First-principles data

r2SCAN shifted to the HSE06 gap gives CsSbO(OH)4 [P-1] an onset of direct absorption at 1 per μm of 5.79 eV, a theoretical onset above band gap of 0.36 eV, an onset of direct absorption at 10 per μm of 6.48 eV, a direct absorption at 589 nm of 0.00 per μm and an efficiency of an ideal solar cell 0.5 μm thick by direct absorption of 0.0 %.